hexagonal Ga₂Ni₄HfY (P6̄m2, No. 187) | r2SCAN | electrical resistivity at 300 K: 23.4 uOhm cm
rhombohedral U₃MgCs₂O₁₂ (R3̄m, No. 166) | r2SCAN | net spin moment with SOC: 0.00 μB per formula unit
amorphous aluminum lanthanum silicon oxide (La/(Al+La+Si) = 0.31, Si/(Al+La+Si) = 0.15) | r2SCAN+rVV10 (remark: a learned potential made the glass; this method failed its lab check; its conductivities tend to be low) | kAF (T = 300 K): 0.814 W/mK | thermal diffusivity a (T = 300 K): 0.380 mm²/s
orthorhombic Pd₅BaAs₃ (Cmcm, No. 63) | r2SCAN | interband ε2 at 3 eV: 8.3 | interband ε2 at 5 eV: 6.2
monoclinic CuYCaTe₃ (P2₁/m, No. 11) | r2SCAN+rVV10 | ⟨V_Bader⟩(Ca): 15.1 Å^3 | ⟨V_Bader⟩(Y): 16.0 Å^3 | ⟨V_Bader⟩(Cu): 15.4 Å^3 | ⟨V_Bader⟩(Te): 42.5 Å^3
CaRuO4 (I41/a) | r2SCAN | minimum optical phonon frequency ω_min at the Γ point (imaginary modes negative): 65.62 cm⁻¹
orthorhombic VNa₃OS₃ (Cmc2₁, No. 36), conduction electrons | HSE06 with spin–orbit coupling | maximum PF/τ at 300 K: 8.9 ×10¹⁰ W/(m K² s) | maximum PF/τ at 600 K: 11 ×10¹⁰ W/(m K² s) | maximum PF/τ at 900 K: 11 ×10¹⁰ W/(m K² s)
monoclinic Ag₃GeCl₂F₆ (C2/m, No. 12) | r2SCAN | Cl 3p electron count per atom (filled states): 5.5 | centroid of the occupied Cl 3p PDOS (EF = 0): -2.87 eV | F 2p electron count per atom (filled states): 5.6 | centroid of the occupied F 2p PDOS (EF = 0): -3.99 eV
Co2NiInC (P4/mmm) | r2SCAN with spin–orbit coupling | magnetic anisotropy energy density: -0.50 MJ/m³ | anisotropy energy E_ani: -0.087 meV per magnetic atom
orthorhombic BaTi₂O₅ (BT2) (Pnma, No. 62), conduction electrons | r2SCAN with spin–orbit coupling | maximum PF/τ at 300 K: 7.2 ×10¹⁰ W/(m K² s) | maximum PF/τ at 900 K: 22 ×10¹⁰ W/(m K² s)
monoclinic IrBiO₄ (C2/c, No. 15) | r2SCAN | E_f: -1.03 eV atom⁻¹
Si4GeSn3 (Cmm2), +4.5% biaxial strain in the (001) plane | HSE06 (remark: doubtful) | calculated bandgap energy: 0.25 eV